Compound & Space group & System & Method & Result \\
\hline
intermetallic Ta6MoCr & I4/mmm & - & DFT-r2SCAN & worst-axis ρ0λ 11.1 ×10⁻¹⁶ Ω m²; degree of spin polarization of the current -2 % \\
ZrTa2C (zirconium tantalum carbide) & Cmmm & - & DFT-r2SCAN & bulk modulus B 188 GPa \\
β-ZnP2 & - & - & DFT-r2SCAN & ⟨q_Bader⟩(Zn) 0.66 e; ⟨q_Bader⟩(P) -0.33 e \\
La7Ga3N2 & Cmmm & - & DFT-r2SCAN & imaginary dielectric function ε2 (interband only) at 0.5 eV 45; imaginary dielectric function ε2 (interband only) at 0.75 eV 36; imaginary dielectric function ε2 (interband only) at 1 eV 31; imaginary dielectric function ε2 (interband only) at 1.25 eV 36; imaginary dielectric function ε2 (interband only) at 1.5 eV 29; imaginary dielectric function ε2 (interband only) at 2 eV 19 \\
Cs2ZnF4 (cesium zinc fluoride) & I4/mmm & - & r2SCAN+D4+SOC & cell volume per atom 19 Å³ per atom \\
RbVCl3 (rubidium vanadium chloride) & P63/mmc & temperature: 300 K & r2SCAN+U+rVV10 & third- to second-order force ratio F3/F2 in percent at classical thermal displacements 24; percentage share of four-phonon interactions in the scattering of heat-conducting phonons 30; coherences' conductivity κC as a percentage of total lattice thermal conductivity 13 \\
C4H16Cl4CuN2O2 & C2/c & - & DFT-HSE06 & computed band gap 2.9 eV \\
Ba2Zr2O5 & P4/mmm & - & DFT-r2SCAN & worst-axis ρ0λ 262 ×10⁻¹⁶ Ω m² \\
C11H10Br2O2 & P-1 & - & r2SCAN+rVV10 & ⟨q_Bader⟩(C) 0.17 e; ⟨q_Bader⟩(H) 0.08 e; ⟨q_Bader⟩(O) -1.19 e; ⟨q_Bader⟩(Br) -0.12 e \\
Ba2CuFeO3S & P4/nmm & under biaxial strain of -1.2% in the (100) plane & DFT-PBEsol & cell volume per atom 16 Å³ per atom \\
K2TlCeCl6 (potassium thallium cerium chloride) & P21/c & - & r2SCAN+U & ⟨q_Bader⟩(K) 0.88 e; ⟨q_Bader⟩(Tl) 0.76 e; ⟨q_Bader⟩(Ce) 2.09 e; ⟨q_Bader⟩(Cl) -0.77 e \\
AgZnGaTe3 (silver zinc gallium telluride) & Cm & (010) surface plane & the study of adsorption in HSE06 (starting from r2SCAN+rVV10's structures) & HSE06 ΔE_ads(O) 1.77 eV; HSE06 ΔE_ads(S) 0.53 eV; HSE06 adsorption energy of O relative to that of S 1.24 eV \\